orthorhombic perovskite CaVO3 by PBE+U -> unit cell volume (20 atoms) 225.0 Å³
ZrPt5GaAl (#107) by r2SCAN -> volume of the conventional unit cell 245.6 Å³, number of formula units Z 2
Si35C37 (#111) by HSE06 -> volume of the unit cell 730.1 Å³, number of atoms in the cell 72
Zr4CoNi (#97) by r2SCAN -> unit cell volume (Z = 2) 218.6 Å³, volume per atom 18.22 Å³
rock-salt BaTe (Fm-3m) by optB86b-vdW -> cell volume 341.3 Å³, number of atoms in the cell 8
LiMgSCl (#26) by r2SCAN -> volume of the conventional unit cell (Z = 4) 349.6 Å³, volume per atom 21.85 Å³
Y5Mg4In17Sn4N30 (#143) by r2SCAN -> cell volume V (60 atoms) 931.2 Å³
KNaZnH4 (#11) by r2SCAN -> volume of the unit cell (Z = 2) 200.8 Å³
SnMo2O8 (#164) by r2SCAN+rVV10 -> volume of the conventional unit cell (11 atoms) 167.4 Å³
Ir4Zn5 (#139) by PET-OMat-S (machine-learned potential) -> unit cell volume (Z = 2) 255.0 Å³
GaTa4Se8 (#216) by PBE -> cell volume V 1158 Å³, number of formula units Z 4
zirconium thallium carbide MAX phase by PBEsol -> unit cell volume (8 atoms) 143.7 Å³, volume per atom 17.96 Å³
CdPbS2 (#59) by LDA -> unit cell volume 178.4 Å³, number of formula units Z 2
GeSb2Te4 (GST-124) (#160) by r2SCAN+rVV10 -> unit cell volume (hexagonal axes) 653.9 Å³, number of formula units Z 3
antiperovskite Er3TlC (#221) by r2SCAN -> conventional cell volume (5 atoms) 112.9 Å³
In3Al2P3Sb2 (#160) by r2SCAN -> unit cell volume (hexagonal axes) 813.1 Å³, number of formula units Z 3, volume per atom 27.10 Å³